Computed values

Q: What does DFT (r2SCAN) give for AuCu$_2$Rh in P4/mmm?
A: The plasma energy is 4.80 eV, the rms electron group velocity at E$_F$ is 3.94 ×10⁵ m/s, the product of resistivity and mean free path is 9.88 ×10⁻¹⁶ Ω m², the minimum unscreened plasma frequency is 3.77 eV, the largest intraband plasma frequency is 5.23 eV and the resistivity–mean free path product along the best axis is 8.38 ×10⁻¹⁶ Ω m².

Task: estimate the DFT (r2SCAN) result for Ti$_4$Hf$_2$C$_3$P$_3$ in C2/c.
Answer: plasma energy 3.91 eV, rms electron group velocity at E$_F$ 3.73 ×10⁵ m/s, product of resistivity and mean free path 12.7 ×10⁻¹⁶ Ω m², minimum unscreened plasma frequency 2.33 eV, largest intraband plasma frequency 4.50 eV and resistivity–mean free path product along the best axis 9.62 ×10⁻¹⁶ Ω m²

Q: What does DFT (r2SCAN) give for GaInMo$_4$C$_2$ in P$\bar{6}$m2?
A: The plasma energy is 4.70 eV, the rms electron group velocity at E$_F$ is 4.47 ×10⁵ m/s, the product of resistivity and mean free path is 10.6 ×10⁻¹⁶ Ω m², the minimum unscreened plasma frequency is 1.79 eV, the largest intraband plasma frequency is 5.61 eV and the resistivity–mean free path product along the best axis is 7.52 ×10⁻¹⁶ Ω m².

Task: estimate the DFT (r2SCAN) result for Al$_4$AuAg$_3$Ca$_2$ in P$\bar{4}$m2.
Answer: plasma energy 5.65 eV, rms electron group velocity at E$_F$ 7.86 ×10⁵ m/s, product of resistivity and mean free path 12.6 ×10⁻¹⁶ Ω m², minimum unscreened plasma frequency 4.47 eV, largest intraband plasma frequency 6.15 eV and resistivity–mean free path product along the best axis 10.3 ×10⁻¹⁶ Ω m²

Q: What does DFT (r2SCAN) give for Sn$_5$Ti$_6$ in Immm?
A: The plasma energy is 1.26 eV, the rms electron group velocity at E$_F$ is 1.33 ×10⁵ m/s, the product of resistivity and mean free path is 45.6 ×10⁻¹⁶ Ω m², the minimum unscreened plasma frequency is 1.12 eV, the largest intraband plasma frequency is 1.35 eV and the resistivity–mean free path product along the best axis is 40.9 ×10⁻¹⁶ Ω m².

Q: What does DFT (r2SCAN) give for Sc$_3$MgY$_3$Se$_8$ in R$\bar{3}$m?
A: The plasma energy is 3.91 eV, the rms electron group velocity at E$_F$ is 6.72 ×10⁵ m/s, the product of resistivity and mean free path is 22.6 ×10⁻¹⁶ Ω m², the minimum unscreened plasma frequency is 3.71 eV, the largest intraband plasma frequency is 4.00 eV and the resistivity–mean free path product along the best axis is 21.8 ×10⁻¹⁶ Ω m².

Q: What does DFT (r2SCAN) give for Pt$_5$Mg$_4$Y in P4/mmm?
A: The plasma energy is 6.10 eV, the rms electron group velocity at E$_F$ is 9.36 ×10⁵ m/s, the product of resistivity and mean free path is 12.9 ×10⁻¹⁶ Ω m², the minimum unscreened plasma frequency is 5.53 eV, the largest intraband plasma frequency is 6.36 eV and the resistivity–mean free path product along the best axis is 11.9 ×10⁻¹⁶ Ω m².

Task: estimate the DFT (r2SCAN) result for Ag$_2$RuSc$_2$ in I4/mmm.
Answer: plasma energy 4.01 eV, rms electron group velocity at E$_F$ 4.68 ×10⁵ m/s, product of resistivity and mean free path 15.8 ×10⁻¹⁶ Ω m², minimum unscreened plasma frequency 3.38 eV, largest intraband plasma frequency 5.04 eV and resistivity–mean free path product along the best axis 11.8 ×10⁻¹⁶ Ω m²

Task: estimate the DFT (r2SCAN) result for AlFe$_2$Si in P4/mmm.
Answer: plasma energy 5.18 eV, rms electron group velocity at E$_F$ 4.19 ×10⁵ m/s, product of resistivity and mean free path 8.56 ×10⁻¹⁶ Ω m², minimum unscreened plasma frequency 5.15 eV, largest intraband plasma frequency 5.20 eV and resistivity–mean free path product along the best axis 8.53 ×10⁻¹⁶ Ω m²

Q: What does DFT (r2SCAN) give for CuPdCaAs$_2$ in I$\bar{4}$m2?
A: The plasma energy is 4.39 eV, the rms electron group velocity at E$_F$ is 7.50 ×10⁵ m/s, the product of resistivity and mean free path is 19.4 ×10⁻¹⁶ Ω m², the minimum unscreened plasma frequency is 4.29 eV, the largest intraband plasma frequency is 4.58 eV and the resistivity–mean free path product along the best axis is 17.4 ×10⁻¹⁶ Ω m².

Task: estimate the DFT (r2SCAN) result for TiMg$_6$Y in P4/mmm.
Answer: plasma energy 2.91 eV, rms electron group velocity at E$_F$ 5.04 ×10⁵ m/s, product of resistivity and mean free path 32.2 ×10⁻¹⁶ Ω m², minimum unscreened plasma frequency 2.65 eV, largest intraband plasma frequency 3.03 eV and resistivity–mean free path product along the best axis 30.2 ×10⁻¹⁶ Ω m²

Q: What does DFT (r2SCAN) give for CaPt4In6 in P-6m2?
A: The plasma energy is 5.05 eV, the rms electron group velocity at E$_F$ is 7.24 ×10⁵ m/s, the product of resistivity and mean free path is 15.3 ×10⁻¹⁶ Ω m², the minimum unscreened plasma frequency is 4.02 eV, the largest intraband plasma frequency is 6.66 eV and the resistivity–mean free path product along the best axis is 9.87 ×10⁻¹⁶ Ω m².